Q: What does r²SCAN give for γ-Cu3Sn (Fm-3m) (remark: has imaginary modes)?
A: The min. phonon freq. (imag. as negative) is -56 1/cm and the highest lattice vibrational frequency is 207 1/cm.

Task: estimate the r²SCAN result for SrGaTeO5 (C2/c) (remark: has imaginary modes).
Answer: min. phonon freq. (imag. as negative) -621 1/cm

Task: estimate the r2SCAN+rVV10 result for CsOsCl6 (R-3m) (remark: has imaginary modes).
Answer: min. phonon freq. (imag. as negative) -37 1/cm and highest lattice vibrational frequency 377 1/cm

Q: What does r²SCAN give for SnNb(PO4)3 (R3c) (remark: has imaginary modes)?
A: The min. phonon freq. (imag. as negative) is -47 1/cm and the highest lattice vibrational frequency is 1288 1/cm.

Task: estimate the r2SCAN+U result for AcFeSbO6 (P-31c) (remark: has imaginary modes).
Answer: min. phonon freq. (imag. as negative) -34 1/cm, highest lattice vibrational frequency 700 1/cm and highest Γ-point LO phonon wavenumber 693 1/cm

Task: estimate the r2SCAN+rVV10 result for 1T-MoS2 (P-3m1) (remark: has imaginary modes).
Answer: min. phonon freq. (imag. as negative) -260 1/cm and highest lattice vibrational frequency 409 1/cm

Task: estimate the r²SCAN result for SrAgInF6 (P4_2nm) (remark: has imaginary modes).
Answer: min. phonon freq. (imag. as negative) -17 1/cm and highest lattice vibrational frequency 515 1/cm

Task: estimate the r²SCAN result for Ba3CaTa2O9 (P-3m1) (remark: has imaginary modes).
Answer: min. phonon freq. (imag. as negative) -47 1/cm, highest lattice vibrational frequency 843 1/cm and highest Γ-point LO phonon wavenumber 836 1/cm

Task: estimate the r2SCAN+U+rVV10 result for RbMnBr3 (P6_3/mmc) (remark: has imaginary modes).
Answer: min. phonon freq. (imag. as negative) -13 1/cm and highest lattice vibrational frequency 230 1/cm

Task: estimate the r2SCAN+rVV10 result for Sr3SnS4 (Pmmm) (remark: has imaginary modes).
Answer: min. phonon freq. (imag. as negative) -136 1/cm, highest lattice vibrational frequency 285 1/cm and highest Γ-point LO phonon wavenumber 285 1/cm

Q: What does r2SCAN+U give for magnetoplumbite-type LaFe12O19 (remark: has imaginary modes)?
A: The min. phonon freq. (imag. as negative) is -62 1/cm and the highest lattice vibrational frequency is 729 1/cm.

Task: estimate the r²SCAN result for Rb4NaHg3F12 (Im-3m) (remark: has imaginary modes).
Answer: min. phonon freq. (imag. as negative) -60 1/cm

Q: What does r²SCAN give for LaAgF4 (P4/mmm) (remark: has imaginary modes)?
A: The min. phonon freq. (imag. as negative) is -24 1/cm, the highest lattice vibrational frequency is 421 1/cm and the highest Γ-point LO phonon wavenumber is 404 1/cm.

Task: estimate the r²SCAN result for CuInHfS3 (Cmcm) (remark: has imaginary modes).
Answer: min. phonon freq. (imag. as negative) -15 1/cm and highest lattice vibrational frequency 347 1/cm

Q: What does r2SCAN+U give for La4MgMn3O12 (P-1) (remark: has imaginary modes)?
A: The min. phonon freq. (imag. as negative) is -189 1/cm.

Task: estimate the r2SCAN+U result for NiPdPt2O6 (Cmmm) (remark: has imaginary modes).
Answer: min. phonon freq. (imag. as negative) -72 1/cm, highest lattice vibrational frequency 766 1/cm and highest Γ-point LO phonon wavenumber 745 1/cm